Computed values

Within SevenNet-0 (machine-learned potential), PbIn2CaBr6 (R3) (uniaxial strain ∥ [0001]: +3%) is found to have a V/N of 38 Å^3/atom. Within r2SCAN, Sn4Ag2Co (C2/m) is found to have a V/N of 21 Å^3/atom. Within r2SCAN, Ga4HgAs4Se (R3m) is found to have a V/N of 24 Å^3/atom. Within r2SCAN, Zn4Sr3Si2 (C2/m) (pressurized to 3 GPa) is found to have a V/N of 23 Å^3/atom. Ti6ZnGa (P4/mmm) was studied in r2SCAN, where its V/N equals 16 Å^3/atom. Within r²SCAN+rVV10, Bi2O2ClBr (P4mm) is found to have a V/N of 20 Å^3/atom. Within r2SCAN, Pb4Rb3CsBr12 (Pm) is found to have a V/N of 37 Å^3/atom. Nb2Ta2SnTi3Al4O24 (Pm) was studied in r2SCAN, where its V/N equals 10 Å^3/atom.